HfO8TiZr2 (space group Immm); DFT-PBEsol; cell volume V: 288.9 Å³; number of atoms in the cell: 24; volume per atom: 12.04 Å³
CsCuSe4 (space group P2_12_12_1); DFT (r2SCAN); cell volume V: 725.8 Å³; number of atoms in the cell: 24
Al4PAs2Sb (space group P-4m2); DFT (r2SCAN); unit cell volume (8 atoms): 190.1 Å³; volume per atom: 23.76 Å³
BaGeMg (space group P4/nmm); DFT-PBEsol; unit-cell volume: 166.5 Å³; number of formula units Z: 2; volume per atom: 27.75 Å³
C3TaTi2 (space group P-3m1); DFT (r2SCAN); unit cell volume: 62.94 Å³; number of atoms in the cell: 6
BN3Zr4 (space group Pm-3m); DFT (LDA); cell volume: 95.92 Å³; number of atoms in the cell: 8; volume per atom: 11.99 Å³
skutterudite cobalt triarsenide (space group Im-3); DFT (r2SCAN); volume of the conventional unit cell (32 atoms): 551.4 Å³
Rh3Al2In (space group P4/mmm); DFT (r2SCAN); cell volume (Z = 1): 85.86 Å³